Calculated properties

V5Cr4Mn (P4/mmm, no. 123) / DFT-r2SCAN / molecular-field ordering temperature 2440 K / paramagnetic Curie–Weiss temperature -3720 K / energy width of the spin-wave spectrum 803 meV
Sc2PtAl3 (P6_3/mmc, no. 194) / DFT-r2SCAN / molecular-field ordering temperature 273 K / paramagnetic Curie–Weiss temperature 273 K / energy width of the spin-wave spectrum 490 meV